We ran PBEsol on In<sub>4</sub>Ga<sub>2</sub>PAs<sub>5</sub> (C2) and found that its unit cell volume is 620.0 Å³ and its number of formula units Z is 2.
We ran PET-OMat-S (machine-learned potential) on Ru<sub>2</sub>Ti<sub>3</sub>Al (Amm2) and found that its unit cell volume (12 atoms) is 182.1 Å³.
When LaAu (Pnma) is calculated with optB88-vdW, the unit cell volume is 218.9 Å³, the number of atoms in the cell is 8 and the volume per atom is 27.37 Å³.
We ran SCAN on KPS (P2<sub>1</sub>/m) and found that its unit cell volume (Z = 2) is 161.3 Å³ and its volume per atom is 26.89 Å³.